First-principles data

At the r2SCAN level, europium osmium silicide (EuOsSi2) (space group P21/m) shows an energy liberated by reaction with solid Al of 0.48 eV per Al atom and a first-step aluminum uptake by weight of starting material of 13.5 %.
At the r2SCAN level, La4PS3 (space group I4/mmm) shows an energy liberated by reaction with solid Al of 0.00 eV per Al atom and a first-step aluminum uptake by weight of starting material of 0.0 %.